Computed values

Experiment gives LiN3 (C2/m) a density of 1.83 g/cm³ (monoclinic). We ran r2SCAN on monoclinic lithium azide (LiN3) (C2/m) and found that its density is 1.90 g/cm^3, its formation energy with respect to competing phases is 52 meV per atom and its cohesive energy (E_coh) is 4.15 eV/atom.
We ran r2SCAN on hexagonal intermetallic Mg3Au (P63cm) and found that its density is 5.64 g/cm^3.
When amorphous HZO (Zr:Hf = 54:46) is calculated with r2SCAN+rVV10 (remark: a learned potential made the glass), the density is 7.140 g/cm^3, the tensile modulus is 131.815 GPa, the average cation CN is 6.385, the bond length averaged over all bonds is 2.118 Å and the formation energy relative to the pure elements is -3.667 eV/atom.
We ran r2SCAN+rVV10 on tetragonal cadmium beryllium sulfide (CdBeS2) (I-42d) and found that its density is 4.09 g/cm^3, its formation energy with respect to competing phases is 29 meV per atom and its cohesive energy (E_coh) is 3.82 eV/atom.
When amorphous Ti-Bi-O (cation ratio Ti:Bi = 62:38) is calculated with r2SCAN+rVV10 (remark: a learned potential made the glass), the density is 6.13 g/cm^3.
We ran r2SCAN+rVV10 on amorphous Zr-Ba-Ti-O (cation ratio Zr:Ba:Ti = 57:33:10) (remark: a learned potential made the glass) and found that its density is 5.137 g/cm^3, its tensile modulus is 80.383 GPa, its average cation CN is 6.339, its bond length averaged over all bonds is 2.349 Å and its formation energy relative to the pure elements is -3.512 eV/atom.
We ran r2SCAN on orthorhombic potassium zinc phosphate (KZnPO4) (Pna21) and found that its density is 3.26 g/cm^3.
We ran r2SCAN+rVV10 on trigonal intermetallic Rb4Ag33 (P-3) and found that its density is 7.14 g/cm^3, its formation energy with respect to competing phases is 29 meV per atom, its cohesive energy (E_coh) is 2.89 eV/atom and its DOS at the Fermi level is 0.27 per eV per atom.
When trigonal ScCuZnAsP (P3m1) is calculated with r2SCAN, the density is 5.44 g/cm^3, the formation energy with respect to competing phases is 4 meV per atom and the cohesive energy (E_coh) is 3.90 eV/atom.
We ran r2SCAN+rVV10 on amorphous gallium-germanium-tellurium (22 at.% Ga, 5 at.% Ge and 73 at.% Te) (remark: a learned potential made the glass) and found that its density is 5.442 g/cm^3, its tensile modulus is 23.3 GPa, its average atomic coordination is 2.84, its bond length averaged over all bonds is 2.707 Å and its formation energy relative to the pure elements is -0.124 eV/atom.
We ran r2SCAN+U on cubic sodium dysprosium copper oxide (NaDyCu6O8) (Pm-3) and found that its density is 6.79 g/cm^3 and its formation energy with respect to competing phases is 12 meV per atom.
We ran r2SCAN on ZrV2CrC4 (R3m) and found that its density is 6.134 g/cm^3, its mean nearest-neighbour distance is 2.125 Å, its unit cell dimension a is 3.061 Å, its lattice parameter c is 29.34 Å and its V-site bond length averaged over the 6 nearest neighbours is 2.112 Å.
We ran r2SCAN+rVV10 on double perovskite Sr2InTaO6 and found that its density is 7.08 g/cm^3, its formation energy with respect to competing phases is -43 meV per atom and its cohesive energy (E_coh) is 6.24 eV/atom.
We ran r2SCAN+rVV10 on rhombohedral Ni4Sb3Se5 (R3) and found that its density is 7.57 g/cm^3, its formation energy with respect to competing phases is 34 meV per atom, its cohesive energy (E_coh) is 3.77 eV/atom and its DOS at the Fermi level is 0.49 per eV per atom.
When trigonal gallium aluminum antimonide (GaAl5Sb6) (P31m) is calculated with r2SCAN+rVV10, the density is 4.45 g/cm^3, the formation energy with respect to competing phases is 10 meV per atom and the cohesive energy (E_coh) is 3.43 eV/atom.
When tetragonal barium platinum silver germanide (Ba2Pt4AgGe3) (P-4m2) is calculated with r2SCAN, the density is 10.8 g/cm^3.